formula, symmetry, case, functional, remark, result
La3 O1 Sb2, "Pnma, No. 62", -, r2SCAN+rVV10, the magnetic order is undecided, net moment 0.0 μB/atom
Ru1 Zn5 Zr6, "Cmmm, No. 65", -, r²SCAN, -, mean interband ε2 from 800 to 2500 nm 41
Cu8Al3, C2/m, -, SevenNet-0 (machine-learned potential), -, energy of formation -0.2 eV/atom
Sr2ZnGa4Al3, P-4m2, -, r²SCAN, -, "electrons per atom (filled shells, Zn 3d) 10; band centre from the Fermi level (filled shells, Zn 3d) -7.53 eV; electrons per atom (filled shells, Ga 4s) 1.2; band centre from the Fermi level (filled shells, Ga 4s) -6.60 eV; electrons per atom (filled shells, Ga 4p) 2.6; band centre from the Fermi level (filled shells, Ga 4p) -2.86 eV"
Cu3 Mo1 S4, "P4̄3m, No. 215", evaluated at temperature T = 600 K, r²SCAN, -, frequency below which heat is carried in 100 nm grains (50%) 44 cm-1; frequency below which heat is carried in 100 nm grains (90%) 86 cm-1
F1 Mn4 O7, "Pc, No. 7", -, r2SCAN+U, -, mean Bader basin volume (Mn) 6.9 Å³; mean Bader basin volume (O) 11.0 Å³; mean Bader basin volume (F) 10.4 Å³
Mn1 Na1 S1 Se1, "Pmmn, No. 59", -, r2SCAN+SOC, -, magnetic anisotropy constant 0.92 MJ/m³; magnetic anisotropy energy 0.46 meV per magnetic atom
K3CoRh2Se6, C2/m, -, r²SCAN, -, mean Bader charge (K) 0.77 e; mean Bader charge (Co) 0.66 e; mean Bader charge (Rh) 0.36 e; mean Bader charge (Se) -0.62 e
NaCdAs, F-43m, -, HSE06, -, calculated least direct gap 0.21 eV
Cd2Zn3Se5, I-4m2, -, HSE06, -, calculated band gap 1.9 eV
a-SiO₂ with an AgTl metal gate, -, -, r²SCAN, a learned potential made the glass, effective work function 3.751 eV; work function of the parted electrode 3.640 eV; unrelaxed work of separation 0.150 J/m²
MgGeN2, I-42d, Al on Ge's site, HSE06, further charges may be stable, transition level above valence band (0/-1) 0.55 eV; transition level below conduction band (0/-1) 3.41 eV
O14 P4 Sr1 V2, "P1̄, No. 2", -, r2SCAN+U, -, energy above hull 0.0 meV/atom; density 3.44 g/cm³
Hf4 S8 Sn1, "R3̄m, No. 166", -, r²SCAN, -, states at the Fermi level per eV per atom of its element (Hf 5d) 0.82; states at the Fermi level per eV per atom of its element (Sn 5s) 0.021; states at the Fermi level per eV per atom of its element (Sn 5p) 0.11; states at the Fermi level per eV per atom of its element (S 3p) 0.096
Cu2 Mo1 Ni1, "P4mm, No. 99", -, GGA-PBEsol, without LO-TO splitting, top optical phonon 276 cm-1
As2 C2 Nb3 Ti1, "P3m1, No. 156", "Zr on the Ti site, 1 of 4 replaced", r²SCAN, -, substitution energy 0.0 eV